Calculated properties

## rhombohedral CuHf3Ni8 (R3m, No. 160)
DFT-r2SCAN results
volume: 12.8 Å3/atom

## Cs2KTlBr6 (Fm-3m)
r2SCAN+SOC results
valence-band spin splitting: 0.00 meV
valence-band spin-splitting constant: 0.00 eV Å
spin splitting ΔCB: 0.00 meV
conduction band spin splitting parameter αc: 0.00 eV Å

## InAl4As2Sb3 (Cm), -1% uniaxial strain along [010]
DFT-PBEsol results
lowest optical phonon frequency at Γ (imaginary shown as negative): 39.01 cm⁻¹

## TbS2 (P4/nmm)
DFT-r2SCAN results
spectral extent of optical hyperbolicity: 1.95 eV
⟨ε2^inter⟩ (800–2500 nm): 1.1

## tetragonal CrO4Sr (I41/a, No. 88), N substitutional on O (N_O)
r2SCAN with HSE06 band edges results
remark: further charges may be stable
300 K emission peak width (FWHM) for capture of a VBM hole by the -1 charge state: 0.61 eV

## AuCu3-type Ir3U(111) slab, 4.6 Å film
DFT-r2SCAN results
average nearest-neighbor distance: 2.713 Å
extent of the slab's atomic coordinates along the surface normal: 2.616 Å
min. internuclear distance: 2.683 Å

## trigonal CsGeSb (P3m1, No. 156)
r2SCAN+rVV10 shifted to the HSE06 gap results
n∞: 3.70
high-frequency dielectric constant: 13.7
RI at 589 nm: 3.73
long-wavelength birefringence: 0.417
optical birefringence at 589 nm: 0.872
threshold energy for direct absorption of 1 per micrometer: 0.41 eV

## orthorhombic Co3O20P6 (C2221, No. 20)
r2SCAN+U results
electron DOS effective mass: 8.4 m₀
conduction-band effective DOS at room temperature: 6.1e+20 per cm³
E(next same-spin CB) − E(lowest CB): 0.00 eV
absolute energy difference between the majority- and minority-spin conduction band edges: 0.98 eV
effective mass of a hole (m*h): 5.7 m₀
hole density-of-states effective mass: 2.8 m₀